Computed values

WNi4 in I4/m by r2SCAN+rVV10 => volume of the unit cell (10 atoms) 112.5 Å³
MoRu in P-3m1 by PET-OMat-S (machine-learned potential) => volume of the unit cell 59.57 Å³, number of formula units Z 2
Sc2TiAlC in P4/mmm by r2SCAN+SOC => volume of the unit cell 84.29 Å³, number of formula units Z 1, volume per atom 16.86 Å³
Rb2PdH2 in I4/mmm by MACE-MPA-0 (machine-learned potential) => volume of the unit cell 239.2 Å³, number of atoms in the cell 10
Si$_3$Ge$_5$ in R3m by Tersoff (force field) => volume of the unit cell (hexagonal axes, 24 atoms) 518.5 Å³
La2Pt7 in R-3m by r2SCAN => volume of the unit cell (hexagonal axes) 1033 Å³, number of formula units Z 6
scandium indium aluminum nitride (Sc$_3$In$_2$Al$_2$N$_7$) in R3m by PBEsol => volume of the unit cell (hexagonal axes, Z = 3) 451.0 Å³
rock-salt yttrium monoselenide by r2SCAN => volume of the unit cell (8 atoms) 191.1 Å³, volume per atom 23.88 Å³
rubidium copper silver phosphide (Rb$_4$CuAgP$_2$) in C2/m by r2SCAN+rVV10 => volume of the unit cell (Z = 2) 470.1 Å³, volume per atom 29.38 Å³
titanium(IV) oxide in Pbcn by r2SCAN => volume of the unit cell 372.2 Å³, number of atoms in the cell 36
Ti$_5$TaIn$_2$ intermetallic in I4/mmm by r2SCAN => volume of the unit cell 292.8 Å³, number of atoms in the cell 16
titanium platinum nitride (Ti$_3$PtN) in Pmmm by r2SCAN => volume of the unit cell (5 atoms) 67.67 Å³, volume per atom 13.54 Å³
Hf$_4$Ta$_4$MnRu$_7$ intermetallic in P$\bar{4}$3m by PBEsol => volume of the unit cell (16 atoms) 252.2 Å³
Pd$_8$Ge$_2$Te in C2/m by r2SCAN => volume of the unit cell (22 atoms) 350.7 Å³
lanthanum silver arsenide (LaAgAs$_2$) in P4/nmm by r2SCAN+rVV10 => volume of the unit cell 178.7 Å³, number of formula units Z 2
DyFeO3 in Pnma by r2SCAN+U => volume of the unit cell 224.8 Å³, number of formula units Z 4, volume per atom 11.24 Å³
lithium antimonide (Li$_6$Sb) in Immm by PBE => volume of the unit cell 539.3 Å³, number of formula units Z 4, volume per atom 19.26 Å³
cadmium mercury sulfide (CdHg$_4$S$_5$) in Imm2 by r2SCAN => volume of the unit cell 520.4 Å³, number of formula units Z 2
NiCu in P-6m2 by MEAM (force field) => volume of the unit cell (2 atoms) 22.73 Å³
La4Ag2O in I4/mmm by r2SCAN+D4 => volume of the unit cell (14 atoms) 382.3 Å³
calcium silver chloride (CaAg$_3$Cl$_6$) in P$\bar{1}$ by r2SCAN+rVV10 => volume of the unit cell (Z = 1) 244.8 Å³
Mg2CdZn3Se6 in P31m by PBE+D3(BJ)+U => volume of the unit cell 293.4 Å³, number of atoms in the cell 12
alpha-AuSe in C2/m by r2SCAN+rVV10 => volume of the unit cell 375.8 Å³, number of formula units Z 8
Zr2PS2 in R-3m by r2SCAN+rVV10 => volume of the unit cell (hexagonal axes, 15 atoms) 314.5 Å³